Calculated properties

Within r²SCAN + SOC, conduction-band electrons in La3AgO6 [P2/m] is found to have a peak thermoelectric power factor per relaxation time at 300 K of 9.1 ×10¹⁰ W/(m K² s), a peak thermoelectric power factor per relaxation time at 600 K of 17 ×10¹⁰ W/(m K² s) and a peak thermoelectric power factor per relaxation time at 900 K of 23 ×10¹⁰ W/(m K² s).

Conduction-band electrons in CaAu2SnSe4 [I222] was studied in HSE06 + SOC, where its maximum power factor divided by relaxation time at 300 K with a Seebeck coefficient magnitude of at least 100 μV/K equals 3.3 ×10¹⁰ W/(m K² s) and its maximum power factor divided by relaxation time at 600 K with a Seebeck coefficient magnitude of at least 100 μV/K equals 12 ×10¹⁰ W/(m K² s).

Within HSE06 + SOC, p-type carriers in Sr5Sb3F [I4/mcm] is found to have a maximum power factor divided by relaxation time at 600 K with a Seebeck coefficient magnitude of at least 100 μV/K of 9.1 ×10¹⁰ W/(m K² s).

P-type carriers in ordered ZnTe0.25Se0.75 [P-43m] was studied in HSE06 + SOC, where its maximum power factor divided by relaxation time at 600 K with a Seebeck coefficient magnitude of at least 100 μV/K equals 19 ×10¹⁰ W/(m K² s).

Conduction-band electrons in ordered SrTe0.8Se0.2 [I4/mmm] was studied in HSE06 + SOC, where its peak thermoelectric power factor per relaxation time at 300 K equals 9.6 ×10¹⁰ W/(m K² s), its peak thermoelectric power factor per relaxation time at 600 K equals 26 ×10¹⁰ W/(m K² s) and its peak thermoelectric power factor per relaxation time at 900 K equals 48 ×10¹⁰ W/(m K² s).

P-type carriers in BaLa2MgO5 [Immm] was studied in r²SCAN + SOC, where its peak thermoelectric power factor per relaxation time at 300 K equals 16 ×10¹⁰ W/(m K² s), its peak thermoelectric power factor per relaxation time at 600 K equals 25 ×10¹⁰ W/(m K² s) and its peak thermoelectric power factor per relaxation time at 900 K equals 27 ×10¹⁰ W/(m K² s).

Conduction-band electrons in RhPO4 (rhodium(III) phosphate) [Imma] was studied in HSE06 + SOC, where its peak thermoelectric power factor per relaxation time at 300 K equals 27 ×10¹⁰ W/(m K² s), its peak thermoelectric power factor per relaxation time at 600 K equals 36 ×10¹⁰ W/(m K² s) and its peak thermoelectric power factor per relaxation time at 900 K equals 37 ×10¹⁰ W/(m K² s).

Within r²SCAN + SOC, p-type carriers in CaAgSb [Pnma] (remark: The undoped crystal's own electrons and holes change the coefficient by 10 μV/K or more up to 10¹⁸ per cm³ at 300 K, up to 10¹⁹ at 600 K and up to 10¹⁹ at 900 K, and the second set's often at heavier doping and lower temperature too. Those values hang on the gap, and on giving electrons and holes the same relaxation time. r2SCAN usually makes a gap too narrow. HSE06 gives these bands a gap of 0.33 eV) is found to have a maximum power factor divided by relaxation time at 600 K with a Seebeck coefficient magnitude of at least 100 μV/K of 4.9 ×10¹⁰ W/(m K² s) and a maximum power factor divided by relaxation time at 900 K with a Seebeck coefficient magnitude of at least 100 μV/K of 11 ×10¹⁰ W/(m K² s).

Within r²SCAN + SOC, electrons in CaPd2F6 [C2/c] (remark: The undoped crystal's own electrons and holes change the coefficient by 10 μV/K or more up to 10¹⁸ per cm³ at 600 K and up to 10¹⁹ at 900 K, and the second set's often at heavier doping and lower temperature too. Those values, of which some even have their sign reversed, hang on the gap, and on giving electrons and holes the same relaxation time. r2SCAN usually makes a gap too narrow. HSE06 gives these bands a gap of 2.71 eV) is found to have a peak thermoelectric power factor per relaxation time at 300 K of 12 ×10¹⁰ W/(m K² s), a peak thermoelectric power factor per relaxation time at 600 K of 23 ×10¹⁰ W/(m K² s) and a peak thermoelectric power factor per relaxation time at 900 K of 28 ×10¹⁰ W/(m K² s).

P-type carriers in 6R-lead diiodide was studied in HSE06 + SOC, where its peak thermoelectric power factor per relaxation time at 300 K equals 24 ×10¹⁰ W/(m K² s), its peak thermoelectric power factor per relaxation time at 600 K equals 50 ×10¹⁰ W/(m K² s) and its peak thermoelectric power factor per relaxation time at 900 K equals 66 ×10¹⁰ W/(m K² s).

P-type carriers in CaZn2N2 [P-3m1] was studied in r²SCAN + SOC, where its peak thermoelectric power factor per relaxation time at 300 K equals 9.0 ×10¹⁰ W/(m K² s), its peak thermoelectric power factor per relaxation time at 600 K equals 32 ×10¹⁰ W/(m K² s) and its peak thermoelectric power factor per relaxation time at 900 K equals 59 ×10¹⁰ W/(m K² s).

Within HSE06 + SOC, conduction-band electrons in RhAsSe [P213] is found to have a peak thermoelectric power factor per relaxation time at 300 K of 28 ×10¹⁰ W/(m K² s), a peak thermoelectric power factor per relaxation time at 600 K of 73 ×10¹⁰ W/(m K² s) and a peak thermoelectric power factor per relaxation time at 900 K of 110 ×10¹⁰ W/(m K² s).

Within r²SCAN + SOC, p-type carriers in CaBi4O9 [P2/c] (remark: The undoped crystal's own electrons and holes change the coefficient by 10 μV/K or more up to 10¹⁸ per cm³ at 900 K, and the second set's often at heavier doping and lower temperature too. Those values hang on the gap, and on giving electrons and holes the same relaxation time. r2SCAN usually makes a gap too narrow. HSE06 gives these bands a gap of 2.13 eV) is found to have a peak thermoelectric power factor per relaxation time at 300 K of 10 ×10¹⁰ W/(m K² s), a peak thermoelectric power factor per relaxation time at 600 K of 17 ×10¹⁰ W/(m K² s) and a peak thermoelectric power factor per relaxation time at 900 K of 20 ×10¹⁰ W/(m K² s).

Within r²SCAN + SOC, p-type carriers in ordered CuAlTe1.5S0.5 [C2] is found to have a peak thermoelectric power factor per relaxation time at 300 K of 9.9 ×10¹⁰ W/(m K² s), a peak thermoelectric power factor per relaxation time at 600 K of 31 ×10¹⁰ W/(m K² s) and a peak thermoelectric power factor per relaxation time at 900 K of 49 ×10¹⁰ W/(m K² s).

Within HSE06 + SOC, conduction-band electrons in SrTiSi2O7 [Cmcm] is found to have a peak thermoelectric power factor per relaxation time at 300 K of 14 ×10¹⁰ W/(m K² s), a peak thermoelectric power factor per relaxation time at 600 K of 19 ×10¹⁰ W/(m K² s) and a peak thermoelectric power factor per relaxation time at 900 K of 17 ×10¹⁰ W/(m K² s).

Holes in BaSrGa4O8 [Imm2] was studied in HSE06 + SOC, where its peak thermoelectric power factor per relaxation time at 300 K equals 11 ×10¹⁰ W/(m K² s), its peak thermoelectric power factor per relaxation time at 600 K equals 14 ×10¹⁰ W/(m K² s) and its peak thermoelectric power factor per relaxation time at 900 K equals 13 ×10¹⁰ W/(m K² s).

P-type carriers in ε-tantalum mononitride [P-62m] was studied in HSE06 + SOC, where its peak thermoelectric power factor per relaxation time at 300 K equals 0.0013 ×10¹⁰ W/(m K² s), its peak thermoelectric power factor per relaxation time at 600 K equals 0.00073 ×10¹⁰ W/(m K² s) and its peak thermoelectric power factor per relaxation time at 900 K equals 0.00078 ×10¹⁰ W/(m K² s).

P-type carriers in Bi2Te3 (bismuth(III) telluride) [Fmm2] was studied in r²SCAN + SOC (remark: The undoped crystal's own electrons and holes change the coefficient by 10 μV/K or more up to 10¹⁹ per cm³ at 300 K, up to 10²⁰ at 600 K and up to 10²⁰ at 900 K, and the second set's often at heavier doping and lower temperature too. Those values, of which some even have their sign reversed, hang on the gap, and on giving electrons and holes the same relaxation time. r2SCAN usually makes a gap too narrow. HSE06 gives these bands a gap of 0.17 eV), where its peak thermoelectric power factor per relaxation time at 300 K equals 15 ×10¹⁰ W/(m K² s), its peak thermoelectric power factor per relaxation time at 600 K equals 34 ×10¹⁰ W/(m K² s) and its peak thermoelectric power factor per relaxation time at 900 K equals 56 ×10¹⁰ W/(m K² s).

Conduction-band electrons in Ba3ThSe7 [Imm2] was studied in r²SCAN + SOC (remark: The undoped crystal's own electrons and holes change the coefficient by 10 μV/K or more up to 10¹⁸ per cm³ at 900 K, and the second set's often at heavier doping and lower temperature too. Those values hang on the gap, and on giving electrons and holes the same relaxation time. r2SCAN usually makes a gap too narrow. HSE06 gives these bands a gap of 1.72 eV), where its peak thermoelectric power factor per relaxation time at 300 K equals 14 ×10¹⁰ W/(m K² s), its peak thermoelectric power factor per relaxation time at 600 K equals 29 ×10¹⁰ W/(m K² s) and its peak thermoelectric power factor per relaxation time at 900 K equals 40 ×10¹⁰ W/(m K² s).

Conduction-band electrons in ScAl3C3 [P63/mmc] was studied in HSE06 + SOC, where its peak thermoelectric power factor per relaxation time at 300 K equals 12 ×10¹⁰ W/(m K² s), its peak thermoelectric power factor per relaxation time at 600 K equals 34 ×10¹⁰ W/(m K² s) and its peak thermoelectric power factor per relaxation time at 900 K equals 61 ×10¹⁰ W/(m K² s).

Conduction-band electrons in PtGeS [Pca21] was studied in HSE06 + SOC, where its peak thermoelectric power factor per relaxation time at 300 K equals 8.3 ×10¹⁰ W/(m K² s), its peak thermoelectric power factor per relaxation time at 600 K equals 25 ×10¹⁰ W/(m K² s) and its peak thermoelectric power factor per relaxation time at 900 K equals 50 ×10¹⁰ W/(m K² s).

Within HSE06 + SOC, p-type carriers in cubic yttrium oxyfluoride [F-43m] is found to have a peak thermoelectric power factor per relaxation time at 300 K of 55 ×10¹⁰ W/(m K² s), a peak thermoelectric power factor per relaxation time at 600 K of 83 ×10¹⁰ W/(m K² s) and a peak thermoelectric power factor per relaxation time at 900 K of 90 ×10¹⁰ W/(m K² s).

P-type carriers in ordered AuTe0.5S0.5 [Cm] was studied in r²SCAN + SOC (remark: The undoped crystal's own electrons and holes change the coefficient by 10 μV/K or more up to 10²⁰ per cm³ at 300 K, up to 10²¹ at 600 K and up to 10²¹ at 900 K, and the second set's often at heavier doping and lower temperature too. Those values, of which some even have their sign reversed, hang on the overlap, and on giving electrons and holes the same relaxation time. r2SCAN can close a real gap. HSE06 gives these bands no gap), where its peak thermoelectric power factor per relaxation time at 300 K equals 5.8 ×10¹⁰ W/(m K² s), its peak thermoelectric power factor per relaxation time at 600 K equals 16 ×10¹⁰ W/(m K² s) and its peak thermoelectric power factor per relaxation time at 900 K equals 23 ×10¹⁰ W/(m K² s).

P-type carriers in Bi2OS2 [Cmc21] was studied in HSE06 + SOC, where its peak thermoelectric power factor per relaxation time at 300 K equals 6.5 ×10¹⁰ W/(m K² s), its peak thermoelectric power factor per relaxation time at 600 K equals 17 ×10¹⁰ W/(m K² s) and its peak thermoelectric power factor per relaxation time at 900 K equals 26 ×10¹⁰ W/(m K² s).

Within HSE06 + SOC, holes in BaAg2GeS4 [I-42m] is found to have a maximum power factor divided by relaxation time at 300 K with a Seebeck coefficient magnitude of at least 100 μV/K of 3.1 ×10¹⁰ W/(m K² s), a maximum power factor divided by relaxation time at 600 K with a Seebeck coefficient magnitude of at least 100 μV/K of 8.6 ×10¹⁰ W/(m K² s) and a maximum power factor divided by relaxation time at 900 K with a Seebeck coefficient magnitude of at least 100 μV/K of 23 ×10¹⁰ W/(m K² s).

Holes in Zr2TiPd4Sb4 [I-42m] was studied in HSE06 + SOC, where its maximum power factor divided by relaxation time at 300 K with a Seebeck coefficient magnitude of at least 100 μV/K equals 9.4 ×10¹⁰ W/(m K² s).

P-type carriers in Cs2Ni3S4 [P63/mmc] was studied in r²SCAN + SOC (remark: The undoped crystal's own electrons and holes change the coefficient by 10 μV/K or more up to 10¹⁹ per cm³ at 900 K, and the second set's often at heavier doping and lower temperature too. Those values, of which some even have their sign reversed, hang on the gap, and on giving electrons and holes the same relaxation time. r2SCAN usually makes a gap too narrow), where its peak thermoelectric power factor per relaxation time at 300 K equals 10 ×10¹⁰ W/(m K² s), its peak thermoelectric power factor per relaxation time at 600 K equals 10 ×10¹⁰ W/(m K² s) and its peak thermoelectric power factor per relaxation time at 900 K equals 9.0 ×10¹⁰ W/(m K² s).

Conduction-band electrons in BaSe3 (barium triselenide) [P-421m] was studied in r²SCAN + SOC, where its peak thermoelectric power factor per relaxation time at 300 K equals 12 ×10¹⁰ W/(m K² s), its peak thermoelectric power factor per relaxation time at 600 K equals 32 ×10¹⁰ W/(m K² s) and its peak thermoelectric power factor per relaxation time at 900 K equals 50 ×10¹⁰ W/(m K² s).

P-type carriers in AgBiSnS3 [P21/m] was studied in HSE06 + SOC, where its maximum power factor divided by relaxation time at 300 K with a Seebeck coefficient magnitude of at least 100 μV/K equals 8.2 ×10¹⁰ W/(m K² s).

Within r²SCAN + SOC, electrons in SrNb2O6 [Pbam] is found to have a peak thermoelectric power factor per relaxation time at 300 K of 5.9 ×10¹⁰ W/(m K² s), a peak thermoelectric power factor per relaxation time at 600 K of 16 ×10¹⁰ W/(m K² s) and a peak thermoelectric power factor per relaxation time at 900 K of 24 ×10¹⁰ W/(m K² s).

Conduction-band electrons in scheelite-type CaZnF4 was studied in r²SCAN + SOC, where its peak thermoelectric power factor per relaxation time at 300 K equals 3.2 ×10¹⁰ W/(m K² s), its peak thermoelectric power factor per relaxation time at 600 K equals 8.8 ×10¹⁰ W/(m K² s) and its peak thermoelectric power factor per relaxation time at 900 K equals 16 ×10¹⁰ W/(m K² s).

Conduction-band electrons in Sr2Pb [Pnma] was studied in r²SCAN + SOC (remark: The undoped crystal's own electrons and holes change the coefficient by 10 μV/K or more up to 10¹⁸ per cm³ at 600 K and up to 10¹⁹ at 900 K, and the second set's often at heavier doping and lower temperature too. Those values hang on the gap, and on giving electrons and holes the same relaxation time. r2SCAN usually makes a gap too narrow. HSE06 gives these bands a gap of 0.12 eV), where its maximum power factor divided by relaxation time at 600 K with a Seebeck coefficient magnitude of at least 100 μV/K equals 26 ×10¹⁰ W/(m K² s).